First-principles data

formula & space group & case & functional & remark & result \\
\hline
4H-SiC & P6$_3$mc & C$_\text{Si}$–v$_\text{Si}$ pair & DFT-HSE06 & C_Si–v_Si can rearrange into a lower defect; v_Si can rearrange into a lower defect & association energy (> 0 is attractive) for (C$_\text{Si}$–v$_\text{Si}$)$^{×}$ formed from C$_\text{Si}^{×}$ + v$_\text{Si}^{×}$ 0.41 eV; association energy (> 0 is attractive) for (C$_\text{Si}$–v$_\text{Si}$)′ formed from C$_\text{Si}^{×}$ + v$_\text{Si}$′ 0.29 eV; association energy (> 0 is attractive) for (C$_\text{Si}$–v$_\text{Si}$)′′ formed from C$_\text{Si}^{×}$ + v$_\text{Si}$′′ 0.32 eV; association energy (> 0 is attractive) for (C$_\text{Si}$–v$_\text{Si}$)′′′ formed from C$_\text{Si}^{×}$ + v$_\text{Si}$′′′ 0.24 eV \\
ordered Hf$_{0.5}$Zr$_{0.5}$O$_2$ & Pc & Si$_\text{Hf}$–v$_\text{Hf}$ pair, chemically ordered alloy & DFT-HSE06 & Si_Hf–v_Hf(-4) may not be converged; v_Hf can rearrange into a lower defect & association energy (> 0 is attractive) for (Si$_\text{Hf}$–v$_\text{Hf}$)′′′′ formed from Si$_\text{Hf}^{×}$ + v$_\text{Hf}$′′′′ 1.31 eV \\
monoclinic HfO$_2$ & P2$_1$/c & La$_\text{Hf}$–S$_\text{O}$ pair & PBE0 & a level of La_Hf–S_O may be missing & association energy (> 0 is attractive) for (La$_\text{Hf}$–S$_\text{O}$)$^{•}$ formed from La$_\text{Hf}$′ + S$_\text{O}^{••}$ 0.99 eV; association energy (> 0 is attractive) for (La$_\text{Hf}$–S$_\text{O}$)′ formed from La$_\text{Hf}$′ + S$_\text{O}^{×}$ 0.44 eV \\
w-AlN & - & Si$_\text{Al}$–Zr$_\text{Al}$ pair & PBE0 & - & association energy (> 0 is attractive) for (Si$_\text{Al}$–Zr$_\text{Al}$)$^{••}$ formed from Si$_\text{Al}^{•}$ + Zr$_\text{Al}^{•}$ -0.48 eV; association energy (> 0 is attractive) for (Si$_\text{Al}$–Zr$_\text{Al}$)$^{•}$ formed from Si$_\text{Al}^{•}$ + Zr$_\text{Al}^{×}$ 0.21 eV; association energy (> 0 is attractive) for (Si$_\text{Al}$–Zr$_\text{Al}$)$^{×}$ formed from Si$_\text{Al}^{•}$ + Zr$_\text{Al}$′ 0.74 eV \\